Simulation summary

DFT (LDA) gives WSi₅C₆ (P3m1, no. 156) a unit cell volume of 127.5 Å³, a number of atoms in the cell of 12 and a volume per atom of 10.63 Å³.
SevenNet-l3i5 (machine-learned potential) predicts that RuMnBaP₂ (I4̄m2, no. 119) has a volume of the conventional unit cell (10 atoms) of 195.2 Å³.